Crystal & Symmetry & Theory & Remark & Bulk over shear modulus & Longitudinal sound speed [km/s] & Transverse sound speed [km/s] & Mean sound speed [km/s] & Debye temperature [K] & Minimum lattice thermal conductivity [W/(m K)] \\
\hline
As2 Ba1 Ga2 & P2₁/c, #14 & r²SCAN+rVV10 & - & 1.62 & 3.85 & 2.24 & 2.48 & 251 & 0.54 \\
Bi3 Te1 Y4 & I4/mmm, #139 & r²SCAN+rVV10 & metallic, and in good metals electrons carry most of the heat & 1.63 & 3.89 & 2.26 & 2.51 & 239 & 0.48 \\